Computed values

Li2Sc2PaSe6 (C2/m)
functional: r2SCAN shifted to the HSE06 gap
long-wavelength index of refraction: 2.49
high-frequency relative permittivity: 6.22
index of refraction n for 589 nm light: 2.49
long-wavelength Δn: 0.230
birefringence at 589 nm: 0.163
E_onset (direct absorption, α = 1/μm): 1.68 eV

Rb2SiSe2S (C2/m)
functional: r2SCAN+rVV10 shifted to the HSE06 gap
long-wavelength index of refraction: 1.96
high-frequency relative permittivity: 3.86
index of refraction n for 589 nm light: 2.03
long-wavelength Δn: 0.147
birefringence at 589 nm: 0.179
constringence: 20

C13H14BrNO3S (P-1)
functional: r2SCAN+rVV10 shifted to the HSE06 gap
long-wavelength index of refraction: 1.76
high-frequency relative permittivity: 3.10
index of refraction n for 589 nm light: 1.80
long-wavelength Δn: 0.284
birefringence at 589 nm: 0.318
constringence: 27

Ag6ClF5 (C2/m)
functional: r2SCAN shifted to the HSE06 gap
long-wavelength index of refraction: 2.01
high-frequency relative permittivity: 4.06
index of refraction n for 589 nm light: 2.11
long-wavelength Δn: 0.012
birefringence at 589 nm: 0.029
E_onset (direct absorption, α = 1/μm): 2.77 eV

La3MoO6 (R-3)
functional: r2SCAN+U shifted to the HSE06 gap
long-wavelength index of refraction: 2.11
high-frequency relative permittivity: 4.46
index of refraction n for 589 nm light: 2.18
long-wavelength Δn: 0.031
birefringence at 589 nm: 0.037
constringence: 20

Na2Ca2OsO6 (C2/m)
functional: r2SCAN shifted to the HSE06 gap
long-wavelength index of refraction: 2.09
high-frequency relative permittivity: 4.37
index of refraction n for 589 nm light: 1.76
long-wavelength Δn: 0.386
birefringence at 589 nm: 0.834
E_onset (direct absorption, α = 1/μm): 1.63 eV

UV3O10 (P-1)
functional: r2SCAN+U shifted to the HSE06 gap
long-wavelength index of refraction: 2.40
high-frequency relative permittivity: 5.74
index of refraction n for 589 nm light: 2.59
long-wavelength Δn: 0.080
birefringence at 589 nm: 0.109
E_onset (direct absorption, α = 1/μm): 2.31 eV

C13H13FO4 (P2_1)
functional: r2SCAN+rVV10 shifted to the HSE06 gap
long-wavelength index of refraction: 1.66
high-frequency relative permittivity: 2.76
index of refraction n for 589 nm light: 1.68
long-wavelength Δn: 0.049
birefringence at 589 nm: 0.054
constringence: 41

Ba2Ga3Te6O16F5 (P4/mbm)
functional: r2SCAN shifted to the HSE06 gap
long-wavelength index of refraction: 1.91
high-frequency relative permittivity: 3.66
index of refraction n for 589 nm light: 1.96
long-wavelength Δn: 0.038
birefringence at 589 nm: 0.040
constringence: 31

AuP10 (P-1)
functional: r2SCAN+rVV10 shifted to the HSE06 gap
long-wavelength index of refraction: 3.21
high-frequency relative permittivity: 10.3
index of refraction n for 589 nm light: 3.82
long-wavelength Δn: 0.433
birefringence at 589 nm: 0.941
E_onset (direct absorption, α = 1/μm): 1.69 eV

Y4RuCl4 (C2/c)
functional: r2SCAN+rVV10 shifted to the HSE06 gap
long-wavelength index of refraction: 3.01
high-frequency relative permittivity: 9.04
index of refraction n for 589 nm light: 3.32
long-wavelength Δn: 0.152
birefringence at 589 nm: 1.074
E_onset (direct absorption, α = 1/μm): 1.29 eV

AgGaGe2Se6 (Cc)
functional: r2SCAN+rVV10 shifted to the HSE06 gap
long-wavelength index of refraction: 2.61
high-frequency relative permittivity: 6.79
index of refraction n for 589 nm light: 2.88
long-wavelength Δn: 0.037
birefringence at 589 nm: 0.078
E_onset (direct absorption, α = 1/μm): 2.22 eV
measured: AgGaGe2Se6 (Fdd2): size of the birefringence = 0.114 (at 1064.2 nm, n_a - n_c, biaxial)

La3AsS5Br2 (Cc)
functional: r2SCAN+rVV10 shifted to the HSE06 gap
long-wavelength index of refraction: 2.44
high-frequency relative permittivity: 5.94
index of refraction n for 589 nm light: 2.57
long-wavelength Δn: 0.046
birefringence at 589 nm: 0.059
constringence: 14

CsPHSe3 (C2/m)
functional: r2SCAN+rVV10 shifted to the HSE06 gap
long-wavelength index of refraction: 2.31
high-frequency relative permittivity: 5.32
index of refraction n for 589 nm light: 2.47
long-wavelength Δn: 0.164
birefringence at 589 nm: 0.171
E_onset (direct absorption, α = 1/μm): 2.67 eV

KCuPdS5 (P21/m)
functional: r2SCAN shifted to the HSE06 gap
long-wavelength index of refraction: 2.74
high-frequency relative permittivity: 7.48
index of refraction n for 589 nm light: 3.97
long-wavelength Δn: 0.144
birefringence at 589 nm: 1.233
E_onset (direct absorption, α = 1/μm): 2.07 eV

GaAl2Sb3 (Cc)
functional: r2SCAN+rVV10 shifted to the HSE06 gap
long-wavelength index of refraction: 3.30
high-frequency relative permittivity: 10.9
index of refraction n for 589 nm light: 4.07
long-wavelength Δn: 0.006
birefringence at 589 nm: 0.048
E_onset (direct absorption, α = 1/μm): 1.88 eV

SrWON2 (Pmc2_1)
functional: r2SCAN shifted to the HSE06 gap
long-wavelength index of refraction: 2.90
high-frequency relative permittivity: 8.40
index of refraction n for 589 nm light: 3.40
long-wavelength Δn: 0.707
birefringence at 589 nm: 1.343
E_onset (direct absorption, α = 1/μm): 2.19 eV

lithium cadmium borate (P-1)
functional: r2SCAN shifted to the HSE06 gap
long-wavelength index of refraction: 1.73
high-frequency relative permittivity: 2.99
index of refraction n for 589 nm light: 1.75
long-wavelength Δn: 0.075
birefringence at 589 nm: 0.081
constringence: 46

Cs2Cu3PdF12 (R-3m)
functional: r2SCAN shifted to the HSE06 gap
long-wavelength index of refraction: 1.77
high-frequency relative permittivity: 3.14
index of refraction n for 589 nm light: 1.90
long-wavelength Δn: 0.151
birefringence at 589 nm: 0.265
constringence: 5.5

Al3BC3 (P6_3cm)
functional: r2SCAN shifted to the HSE06 gap
long-wavelength index of refraction: 2.44
high-frequency relative permittivity: 5.97
index of refraction n for 589 nm light: 2.55
long-wavelength Δn: 0.475
birefringence at 589 nm: 0.564
constringence: 18

KAlVBr6 (P-31c)
functional: r2SCAN+U+rVV10 shifted to the HSE06 gap
long-wavelength index of refraction: 1.83
high-frequency relative permittivity: 3.33
index of refraction n for 589 nm light: 1.87
long-wavelength Δn: 0.041
birefringence at 589 nm: 0.050
constringence: 29

Y7RhBr12 (R-3)
functional: r2SCAN+rVV10 shifted to the HSE06 gap
long-wavelength index of refraction: 3.04
high-frequency relative permittivity: 9.26
index of refraction n for 589 nm light: 2.03
long-wavelength Δn: 0.742
birefringence at 589 nm: 0.322
E_onset (direct absorption, α = 1/μm): 0.51 eV

Rb2KMnO4 (Imm2)
functional: r2SCAN+U shifted to the HSE06 gap
long-wavelength index of refraction: 1.71
high-frequency relative permittivity: 2.94
index of refraction n for 589 nm light: 1.75
long-wavelength Δn: 0.013
birefringence at 589 nm: 0.013
constringence: 24

C16H15ClN4O2 (P-1)
functional: r2SCAN+rVV10 shifted to the HSE06 gap
long-wavelength index of refraction: 1.93
high-frequency relative permittivity: 3.73
index of refraction n for 589 nm light: 2.15
long-wavelength Δn: 0.804
birefringence at 589 nm: 1.238
E_onset (direct absorption, α = 1/μm): 2.75 eV